TaSnCsS$_{5}$ (space group P$\bar{1}$) by r2SCAN+rVV10 -> energy above the hull (EAH) 45 meV per atom, cohesive energy per atom 4.51 eV per atom, mass density 4.47 g/cm3, ΔE$_{f}$ with SOC -1.007 eV per atom
In$_{6}$Pt$_{4}$Ca (space group I$\bar{4}$2m) by r2SCAN -> shear modulus of elasticity 44.9 GPa, Young's modulus 118 GPa, Poisson's ratio σ 0.31, mass density 10.3 g/cm3, inverse volume compressibility 104 GPa, A^U 0.20
NbAu2 (space group I4/mmm) by r2SCAN -> shear modulus of elasticity 48.7 GPa, Young's modulus 133 GPa, Poisson's ratio σ 0.37, mass density 15.4 g/cm3, inverse volume compressibility 171 GPa, A^U 0.40
Be$_{2}$Si$_{2}$Bi$_{3}$Sb (space group C2) by PBEsol -> V/N 26.1 Å³ per atom
NiSrH$_{6}$(11$\bar{2}$0) slab (space group R$\bar{3}$m), 9.3-Å-thick slab by BEEF-vdW -> theoretical E$_{g}$ (direct) 2.244 eV
Ga$_{2}$Ni$_{3}$Hf (space group P6$_{3}$/mmc) by r2SCAN -> Ga quadrupolar coupling constant C$_{Q}$ (absolute value) 21.2 MHz, frequency of the uppermost Ga NQR line 10.6 MHz
ScCu2Ga4 (space group R-3m) by SevenNet-0 (machine-learned potential) (remark: doubtful: it relaxed to a cell whose proportions differ from the given one's by over 8%; without LO-TO splitting) -> highest Γ-point phonon frequency 212 1/cm
Pr$_{4}$O$_{4}$Se$_{3}$ (space group Amm2) by r2SCAN -> energy separation ΔE to the next valence band 0.05 eV
CoSbF$_{6}$ (space group P3) by r2SCAN+U+rVV10 -> E$_{f}$ -2.39 eV per atom
In$_{2}$IrRh (space group P4/mmm) by r2SCAN -> indium 5p occupation number per atom 2.0, mean energy of the filled indium 5p states measured from the Fermi level -4.57 eV
Al$_{3}$Ga$_{4}$Ag$_{2}$ (space group C2/m) by r2SCAN -> aluminum 3p occupation number per atom 2.1, mean energy of the filled aluminum 3p states measured from the Fermi level -4.43 eV
Ta2Ni12Si7 (space group P-3) by HSEsol -> mean density of states in a window of roughly ±0.4 eV centred on E$_{F}$ 0.423 states/eV per atom
Al$_{2}$Ga$_{2}$MgCa (space group P$\bar{3}$m1) by r2SCAN -> shear modulus of elasticity 31.7 GPa, Young's modulus 79.2 GPa, Poisson's ratio σ 0.25, mass density 3.57 g/cm3, inverse volume compressibility 52.1 GPa, A^U 0.33
Ga$_{7}$GeAs$_{3}$S$_{4}$ (space group Pm) by r2SCAN+rVV10 -> mass density 4.58 g/cm3, cohesive energy per atom 3.67 eV per atom
V$_{2}$Sr$_{4}$O$_{9}$ (space group P$\bar{3}$c1) by r2SCAN -> zz component of the V electric-field-gradient tensor in its principal axis system 0.92 ×10²¹ V/m², vanadium electric field gradient (EFG) asymmetry parameter 0.00, V quadrupolar coupling constant C$_{Q}$ (absolute value) 1.15 MHz, frequency of the uppermost V NQR line 0.247 MHz
epsilon-InSe by PET-OMAD-S+D3(BJ) (machine-learned potential) -> lowest zone-centre optic mode frequency (negative when imaginary) 24.09 1/cm
C12H18O2 (space group P-1) by r2SCAN+rVV10 -> energy above the hull (EAH) 116 meV per atom, cohesive energy per atom 4.61 eV per atom, mass density 1.34 g/cm3
spinel CdCr2Se4 (space group Fd-3m) by HSE06+D3 (remark: D3 may have made this false) -> spin moment of chromium 2.98 μ_B
AgRuF5 (space group C2/c) by r2SCAN -> Neel temperature 20 K, magnetic transition temperature (MFA) 93 K, Curie–Weiss θ -98 K
hexagonal TaSi$_{2}$ (10$\bar{1}$1) grown on tetragonal CdZnTe$_{2}$ (100) [zincblende (110)] by r2SCAN+rVV10 -> closest atomic contact across the interface 2.53 Å, potential step due to the interface dipole 0.37 eV
SrB$_{4}$O$_{7}$ (space group Pmn2$_{1}$) by PET-OMat (a learned potential that was trained on PBE), at its own relaxed structure and not DFT's -> E$_{f}$ -2.61 eV per atom; vs expt.: formation enthalpy -3332.6 kJ/mol (orthorhombic, 298 K)
C$_{16}$H$_{16}$N$_{2}$O$_{2}$Pd (space group P2$_{1}$/c) by r2SCAN+rVV10 -> theoretical min. direct gap 2.32 eV
Cr3C2 (space group Pnma) by r2SCAN+rVV10 -> elastic constant C$_{33}$ 426 GPa, elastic constant C$_{44}$ 212 GPa, elastic constant C$_{66}$ 226 GPa
Bi$_{3}$Y$_{5}$ (space group Pnma) by r2SCAN -> Wulff shape elongation 1.03, Wulff shape flatness 1, fraction of the Wulff shape covered by the predominant {hkl} family 34 %, average surface energy γ$_{avg}$ of the Wulff particle 0.84 J/m^2, E$_{f}$ of a 5 nm nanoparticle -0.672 eV per atom, Wulff shape sphericity Ψ 0.96